DFT results

At the the study of a defect (r2SCAN, against HSE06's band edges) level, a substitutional nitrogen impurity at the oxygen site (N_{O}) in calcite-type InBO3 shows a defect's formation energy in mid-gap, under the growth that favours it of 2.39 eV.
At the the study of a defect (r2SCAN, against HSE06's band edges) level, the hydrogen interstitial (H_{i}) in hexagonal Ba3Sb2O3 (No. 186) shows a defect's formation energy in mid-gap, under the growth that favours it of 1.44 eV.